tetragonal CaMgF₄ (P4/nbm)
functional: r2SCAN meta-GGA
mean Ca Bader volume: 11.1 Å³
mean Mg Bader volume: 4.9 Å³
mean F Bader volume: 14.4 Å³

monoclinic Sc₃Hf₂N₄ (C2/m)
functional: r2SCAN meta-GGA
mean Sc Bader volume: 9.4 Å³
mean Hf Bader volume: 16.6 Å³
mean N Bader volume: 13.5 Å³

tetragonal Sr₂MgRh₄As₃ (P-4m2)
functional: r2SCAN meta-GGA
mean Sr Bader volume: 17.2 Å³
mean Mg Bader volume: 6.0 Å³
mean Rh Bader volume: 21.6 Å³
mean As Bader volume: 20.1 Å³

monoclinic LiSrNpO₅ (C2/c)
functional: r2SCAN meta-GGA
mean Li Bader volume: 3.2 Å³
mean Sr Bader volume: 18.3 Å³
mean Np Bader volume: 13.2 Å³
mean O Bader volume: 17.0 Å³

orthorhombic Cs₃IF₂ (Immm)
functional: r2SCAN+rVV10
mean Cs Bader volume: 38.3 Å³
mean I Bader volume: 62.2 Å³
mean F Bader volume: 18.8 Å³

trigonal Nb₃Fe₈In (P3m1)
functional: r2SCAN meta-GGA
mean Nb Bader volume: 15.1 Å³
mean Fe Bader volume: 13.0 Å³
mean In Bader volume: 17.1 Å³

tetragonal Zr₄RhSi (P4/mcc)
functional: r2SCAN meta-GGA
mean Zr Bader volume: 18.3 Å³
mean Rh Bader volume: 22.4 Å³
mean Si Bader volume: 22.1 Å³

triclinic Rb₄BeO₃ (P-1)
functional: r2SCAN meta-GGA
mean Rb Bader volume: 25.5 Å³
mean Be Bader volume: 1.7 Å³
mean O Bader volume: 19.4 Å³

monoclinic La₃Zn₃Al (C2/m)
functional: r2SCAN meta-GGA
mean La Bader volume: 27.1 Å³
mean Zn Bader volume: 25.4 Å³
mean Al Bader volume: 20.5 Å³

monoclinic La₂Y₃Si₄ (P2₁/c)
functional: r2SCAN meta-GGA
mean La Bader volume: 24.8 Å³
mean Y Bader volume: 17.1 Å³
mean Si Bader volume: 31.1 Å³

rhombohedral AcWN₃ (R3c)
functional: r2SCAN meta-GGA
mean Ac Bader volume: 20.2 Å³
mean W Bader volume: 9.7 Å³
mean N Bader volume: 12.7 Å³

tetragonal CaPd₈ (I4/mmm)
functional: r2SCAN meta-GGA
mean Ca Bader volume: 10.9 Å³
mean Pd Bader volume: 16.4 Å³

monoclinic CsKMnCl₄ (P2₁/m)
functional: r2SCAN+U+rVV10
mean Cs Bader volume: 38.5 Å³
mean K Bader volume: 21.5 Å³
mean Mn Bader volume: 13.4 Å³
mean Cl Bader volume: 34.9 Å³

Sr4PdAu (C2/c)
functional: r2SCAN+rVV10
mean Sr Bader volume: 32.9 Å³
mean Pd Bader volume: 52.0 Å³
mean Au Bader volume: 53.4 Å³

orthorhombic Ti₂Cu₂Zn (Cmmm)
functional: r2SCAN meta-GGA
mean Ti Bader volume: 11.5 Å³
mean Cu Bader volume: 14.5 Å³
mean Zn Bader volume: 17.2 Å³

monoclinic Y₅TiAs₆ (C2/m)
functional: r2SCAN meta-GGA
mean Y Bader volume: 15.4 Å³
mean Ti Bader volume: 11.6 Å³
mean As Bader volume: 31.8 Å³

Na2CuMnBr6 (P1)
functional: r2SCAN+U+rVV10
mean Na Bader volume: 9.5 Å³
mean Cu Bader volume: 12.4 Å³
mean Mn Bader volume: 12.3 Å³
mean Br Bader volume: 37.4 Å³

orthorhombic Nb(O₂)F₅ (Imm2)
functional: r2SCAN+rVV10
mean Nb Bader volume: 9.2 Å³
mean O Bader volume: 15.3 Å³
mean F Bader volume: 15.6 Å³

triclinic SrGa₂(P₂O₇)₂ (P-1)
functional: r2SCAN meta-GGA
mean Sr Bader volume: 17.9 Å³
mean Ga Bader volume: 6.7 Å³
mean P Bader volume: 2.7 Å³
mean O Bader volume: 14.7 Å³

monoclinic C₉H₁₄ClN₃O₃ (P2₁)
functional: r2SCAN+rVV10
mean C Bader volume: 7.5 Å³
mean H Bader volume: 5.2 Å³
mean O Bader volume: 15.3 Å³
mean N Bader volume: 12.8 Å³
mean Cl Bader volume: 35.0 Å³

monoclinic Sc₄AgIn (C2/m)
functional: r2SCAN meta-GGA
mean Sc Bader volume: 16.6 Å³
mean Ag Bader volume: 31.2 Å³
mean In Bader volume: 35.3 Å³

CaLa2Mn3O9 (P-3c1)
functional: r2SCAN+U
mean Ca Bader volume: 11.9 Å³
mean La Bader volume: 17.1 Å³
mean Mn Bader volume: 7.0 Å³
mean O Bader volume: 11.7 Å³

cubic Cu₃PSe₄ (P-43m)
functional: r2SCAN meta-GGA
mean Cu Bader volume: 14.8 Å³
mean P Bader volume: 17.1 Å³
mean Se Bader volume: 25.7 Å³

GaGeBr (Cmcm)
functional: r2SCAN+rVV10
mean Ga Bader volume: 18.1 Å³
mean Ge Bader volume: 24.5 Å³
mean Br Bader volume: 36.9 Å³